First-principles data

Within r2SCAN, Al5Ag (Pmmm, no. 47) is found to have a formation energy relative to the convex hull of 40 meV/atom, a cohesive energy per atom of 3.45 eV per atom, a density of states at the Fermi energy of 0.36 per eV per atom, a bare linear specific-heat coefficient γ_b of 5.04 mJ/(mol K²) and a theoretical density of 4.14 g/cm3.
CaNi2GeSb (I4mm) was studied in r2SCAN+DMFT at 600 K with a fixed double counting, where its proportion of states on the magnetic ions at the poorer edge of the DMFT band gap, defined as 0 if the gap is absent or set by a broad band equals 0.00 % and its electronic heat capacity coefficient by DMFT equals 8.20 mJ/(mol K²).
Within r2SCAN, BaSr2P2O8 (R-3m, no. 166) is found to have a lattice vibrational entropy at 50 K of 23 J/(mol K), a lattice vibrational entropy at 100 K of 83 J/(mol K), a lattice vibrational entropy at 200 K of 188 J/(mol K), a lattice vibrational entropy at 298 K of 273 J/(mol K), a lattice vibrational entropy at 600 K of 455 J/(mol K) and a lattice vibrational entropy at 1000 K of 608 J/(mol K).
GaLa3CaSi3 (Pmm2, no. 25) was studied in r2SCAN, where its formation energy relative to the convex hull equals 32 meV/atom, its cohesive energy per atom equals 4.59 eV per atom, its density of states at the Fermi energy equals 0.47 per eV per atom, its bare linear specific-heat coefficient γ_b equals 8.88 mJ/(mol K²) and its theoretical density equals 4.88 g/cm3.
ZrAuZn (P-6m2) was studied in r2SCAN, where its formation energy relative to the convex hull equals 34 meV/atom, its cohesive energy per atom equals 4.03 eV per atom, its density of states at the Fermi energy equals 0.53 per eV per atom, its bare linear specific-heat coefficient γ_b equals 3.78 mJ/(mol K²), its theoretical density equals 11.07 g/cm3 and its ΔH_f (incl. SOC) equals -0.533 eV per atom.
La2Ca3N4 (C2/m, no. 12) was studied in PET-OMat, harmonic, at constant volume, on a structure that the potential relaxed and DFT didn't, where its constant-volume heat capacity C_V at 298 K (MLIP, harmonic approximation) equals 198.0 J/(mol K).
Within PBEsol, Ga2O3 (R-3, no. 148) is found to have a lowest optical-branch frequency at the BZ center (negative for an imaginary mode) of 131.9 cm-1, an average linear thermal expansion coefficient at 300 K of 5.880 ×10⁻⁶ K⁻¹, a Grüneisen parameter at 300 K of 0.972, a C_p at 300 K of 95.15 J/(mol K) and an entropy (298.15 K) of 88.95 J/(mol K). Measurements on Ga2O3 (C2/m) find a linear thermal expansion coefficient of 7 10⁻⁶/K and a standard entropy of 20.23 cal/(mol K) (298 K). Measurements on Ga2O3 (rhombic) find a heat capacity of 92.1 J/(mol K) (298 K).
Within a learned potential, harmonic, at constant volume, without any electrons' part, on a structure that the potential relaxed and DFT didn't, GaCoMn (I4mm, no. 107) is found to have a constant-volume heat capacity C_V at 298 K (MLIP, harmonic approximation) of 69.9 J/(mol K).
Within r2SCAN, Pd7InGe2 (I4/mmm) is found to have a formation energy relative to the convex hull of 15 meV/atom, a cohesive energy per atom of 4.39 eV per atom, a density of states at the Fermi energy of 0.30 per eV per atom, a bare linear specific-heat coefficient γ_b of 7.0 mJ/(mol K²) and a theoretical density of 10.31 g/cm3.
InMo3O9 (P6mm, no. 183) (+2.4% uniaxial strain along [0001]) was studied in PBEsol+DMFT, where its electronic specific heat coefficient equals 35.24 mJ/(mol K²).
Cu7In3 with Au on 6 of 28 Cu sites was studied in r2SCAN (remark: it fails the test of stability), where its volume change relative to the constituent elements equals -8.37 %, its formation enthalpy equals -0.0848 eV/atom and its ΔE vs. competing phases equals 0.056 eV/atom.
CaBa2F8 (Cm, no. 8) was studied in r2SCAN, where its lattice vibrational entropy at 50 K equals 33 J/(mol K), its lattice vibrational entropy at 100 K equals 109 J/(mol K), its lattice vibrational entropy at 200 K equals 244 J/(mol K), its lattice vibrational entropy at 298 K equals 340 J/(mol K), its lattice vibrational entropy at 600 K equals 524 J/(mol K) and its lattice vibrational entropy at 1000 K equals 661 J/(mol K).